First-principles data

1. Pt4Ag3Au5 (P-62m, hexagonal): r2SCAN conventional cell volume (Z = 1) 199.4 Å³
2. Zr2AlSb3 (P-4m2, tetragonal): PET-MAD-S 1.6 (machine-learned potential) volume of the conventional unit cell (Z = 1) 137.0 Å³
3. BaPbSe3 (C2/m): HSEsol cell volume 657.6 Å³, number of formula units Z 4
4. FeNiBeSi (F-43m, cubic): r2SCAN unit cell volume (Z = 4) 155.7 Å³
5. Zr2PdAu (Pmc21, orthorhombic): r2SCAN unit cell volume (8 atoms) 157.4 Å³, volume per atom 19.68 Å³
6. Zn10Ge4Si5P16Te4 (I-4, tetragonal): r2SCANh cell volume V (Z = 2) 1627 Å³, volume per atom 20.86 Å³
7. HfNbW2Mo2 (Imm2, orthorhombic): r2SCAN cell volume V 212.1 Å³, number of atoms in the cell 12
8. Zn4As2IBr (I-4): vdW-DF-C09 unit-cell volume (16 atoms) 423.2 Å³
9. MgZrPd2 (P4/mmm): MACE-MPA-0 (machine-learned potential) unit cell volume (Z = 1) 70.75 Å³
10. TiMoN2 (P-6m2, hexagonal): PET-OMAD-S (machine-learned potential) unit cell volume (4 atoms) 38.40 Å³
11. Mn2PN3 (Imm2): r2SCAN+rVV10 unit cell volume 127.6 Å³, number of formula units Z 2
12. Ni12Ge3Se2 (I-4m2, tetragonal): r2SCAN+rVV10 unit-cell volume 414.1 Å³, number of atoms in the cell 34, volume per atom 12.18 Å³
13. VCu3 (Pmmn, orthorhombic): SOGGA11 cell volume V (Z = 2) 105.4 Å³
14. Cd2Hg2SeTe3 (P3m1): Stillinger-Weber (force field) cell volume V 259.1 Å³, number of atoms in the cell 8
15. Ta5Ru (C2/m, monoclinic): r2SCAN volume of the conventional unit cell 205.7 Å³, number of formula units Z 2
16. Ge9Si7 (P3m1, trigonal): Tersoff (force field) cell volume V (16 atoms) 343.0 Å³
17. wurtzite MgTe (P63mc): r2SCAN cell volume 134.9 Å³, number of formula units Z 2
18. zinc-blende GaSb (F-43m, cubic): PBEsol cell volume V (Z = 4) 228.0 Å³
19. Ba3GeS5 (Pnma, orthorhombic): r2SCAN cell volume 1008 Å³, number of formula units Z 4
20. BeS2 (Pa-3, cubic): r2SCAN unit cell volume (Z = 4) 170.6 Å³
21. SnP2 (Pa-3, cubic): SevenNet-0 (machine-learned potential) cell volume 260.7 Å³, number of formula units Z 4
22. NaBeP (P63/mmc, hexagonal): LAK cell volume V (6 atoms) 101.7 Å³, volume per atom 16.95 Å³
23. TaWNbP3 (Cm, monoclinic): PET-OMAD-S (machine-learned potential) unit cell volume (12 atoms) 180.2 Å³
24. LiF (F-43m): r2SCAN+D3(BJ) conventional cell volume 78.89 Å³, number of formula units Z 4